Computed values

| Crystal | Symmetry | System | Theory | 100 × F_cubic/F_harmonic at classical thermal displacements | Four-phonon share of heat-carrying phonon scattering in per cent | Wave-like tunneling share of κ_L in percent |
|---|---|---|---|---|---|---|
| MoMgO4 | Cmcm, #63 | T/K = 600 | r²SCAN | 19 | 13 | 12 |
| Cu2SiTe2Se | Cmc21 | at 300 K | r²SCAN | 23 | 13 | 2 |
| GaFe | R-3m, #166 | T/K = 300 | r²SCAN | 18 | 7 | 18 |
| BaCoTeO6 | C2 | at 600 K | r2SCAN+U | 21 | 10 | 11 |
| ZnCuSr2O2Se2 | P3m1, #156 | T/K = 300 | r²SCAN | 24 | 12 | 2 |
| double perovskite FeSr2SbO6 | P21/c, #14 | T/K = 600 | r2SCAN+U | 21 | 25 | 43 |
| orthorhombic perovskite CrLaO3 | - | T/K = 600 | r2SCAN+U | 19 | 11 | 18 |
| TaCaF7 | P21/m, #11 | T/K = 300 | r²SCAN | 15 | 15 | 35 |